{"compound": "Ca2O6ScW", "space_group": "P21/c, No. 14", "method": "r²SCAN+U", "magnetic polarization J [T]": 0.096}
{"compound": "La5O12Ti2", "space_group": "C2/m, No. 12", "method": "r2SCAN", "magnetic polarization J [T]": 0.040, "spin polarization at the Fermi level [%]": -92}
{"compound": "Co2IrRuTa2Zn2", "space_group": "P-4m2, No. 115", "method": "r2SCAN", "magnetic polarization J [T]": 0.008, "spin polarization at the Fermi level [%]": -16}
{"compound": "La2SrY", "space_group": "R3m, No. 160", "method": "r2SCAN", "magnetic polarization J [T]": 0.037, "spin polarization at the Fermi level [%]": 1}
{"compound": "CrFe4Ga", "space_group": "Imma, No. 74", "method": "r2SCAN", "magnetic polarization J [T]": 1.18, "spin polarization at the Fermi level [%]": -40}
{"compound": "AuCo2Ti3", "space_group": "P4/mmm, No. 123", "method": "r2SCAN", "magnetic polarization J [T]": 0.35, "spin polarization at the Fermi level [%]": 43}
{"compound": "CeTiAsO2", "space_group": "Cmcm", "method": "r2SCAN", "magnetic polarization J [T]": 0.13, "spin polarization at the Fermi level [%]": 82}
{"compound": "ThPuBr6", "space_group": "R-3", "method": "r²SCAN+U", "magnetic polarization J [T]": 0.23}